Ag1 Cs2 F4 (Cmce) | r2SCAN+rVV10 | unit cell volume (28 atoms): 577.4 Å³
Ba4Zn2Al3 (C2/m) | r2SCAN | conventional cell volume: 582.1 Å³ | number of atoms in the cell: 18
As1 In2 P1 (C2/m) | GAM | cell volume (8 atoms): 190.1 Å³
La1 Lu5 Ni2 Ru4 (I4/mmm) | r2SCAN | volume of the unit cell (24 atoms): 446.7 Å³ | volume per atom: 18.61 Å³
CdI2-type HfS2 | PBE+D3(BJ) | unit cell volume (3 atoms): 64.97 Å³ | volume per atom: 21.66 Å³
T′-Nd2CuO4 (I4/mmm) | HSE06+D3 | cell volume: 185.4 Å³ | number of formula units Z: 2
Rb2NaBiSe4 (I-42m) | r2SCAN+rVV10 | unit cell volume: 505.9 Å³ | number of atoms in the cell: 16
Au2 S1 (Pn-3m) | r2SCAN | unit cell volume: 147.1 Å³ | number of atoms in the cell: 6
In2 Nb1 Rh3 (P4/mmm) | PBEsol | volume of the conventional unit cell (6 atoms): 95.69 Å³
SrCuZnAs2 (C2) | PBEsol | cell volume: 593.4 Å³ | number of formula units Z: 6 | volume per atom: 19.78 Å³
Fe6C3N2 (R-3m) | r2SCAN+rVV10 | unit-cell volume (hexagonal axes, Z = 3): 296.5 Å³
Ge4TeSe3 (R3m) | PET-OMAD-S (machine-learned potential) | cell volume (hexagonal axes): 563.9 Å³ | number of formula units Z: 3 | volume per atom: 23.50 Å³
K3B2Ta3O12 (P-62m) | SevenNet-l3i5+D3(BJ) (machine-learned potential) | unit-cell volume (Z = 1): 266.2 Å³ | volume per atom: 13.31 Å³
LaScO2Se (Cmcm) | r2SCAN | cell volume (20 atoms): 362.2 Å³
Al6 Ni1 Rh3 Ru2 (Pmmm) | PBE | volume of the unit cell (12 atoms): 159.8 Å³
Ag1 Co2 Sn4 (R-3m) | MACE-MPA-0 (machine-learned potential) | volume of the conventional unit cell (hexagonal axes): 420.8 Å³ | number of formula units Z: 3
CaTaNbIr3 (I4/mmm) | PET-OMat-S (machine-learned potential) | unit cell volume: 420.1 Å³ | number of formula units Z: 4
Bi1 Sb1 Se2 Te1 (C2/m) | PBE+D3(BJ) | conventional cell volume (20 atoms): 579.1 Å³
Hg8S2Se3Te3 (Pm) | Stillinger-Weber (force field) | conventional cell volume (16 atoms): 468.1 Å³ | volume per atom: 29.26 Å³
Ba1 Pd1 Sn2 (Cmcm) | r2SCAN | cell volume (16 atoms): 449.3 Å³
Mo1 Nb1 Se4 (Pmma) | HSE06+D3(BJ) | conventional cell volume (12 atoms): 233.7 Å³
Ba1 Li1 Pd1 Si1 (P4/nmm) | r2SCAN | unit-cell volume: 227.4 Å³ | number of atoms in the cell: 8
Cr1 O4 V1 (Cmmm) | r2SCAN | unit-cell volume: 115.1 Å³ | number of formula units Z: 2
Ba2 Fe1 P2 (Ibam) | r2SCAN+rVV10 | cell volume V: 549.6 Å³ | number of formula units Z: 4